At the r2SCAN meta-GGA level, the hafnium iron copper phosphide Hf₄FeCuP₂ (Pm, No. 6) shows a lattice constant a of 5.168 Å, a lattice constant b of 3.570 Å, a lattice constant c of 7.439 Å, a density of 11.46 g/cm³, a mean distance to the nearest neighbour of 2.468 Å and a β of the conventional cell of 109.1 °.
According to r²SCAN+U and HSE06, Ca₃MgFe₂(CO₃)₆ (P1̄, No. 2) has a strongest infrared line of 1427 cm-1, a strongest infrared line's intensity of 8537 km/mol, a total infrared intensity of 23063 km/mol and a highest polar longitudinal frequency of 1586 cm-1.
At the r2SCAN meta-GGA level, NaCaNi (P-3m1) shows a nearest neighbours (Ni–Ni) of 2.28 Å, a nearest neighbours (Ca–Ni) of 2.94 Å and a nearest neighbours (Na–Na) of 3.79 Å.
At the r2SCAN meta-GGA level, an Au atom occupying a Pd lattice site in Hf-Pd-Cu-In compound HfPdCuIn (F4̄3m, No. 216) (1/8 substitution) shows a density of states within about 0.4 eV of the Fermi level of 0.339 states/eV per atom.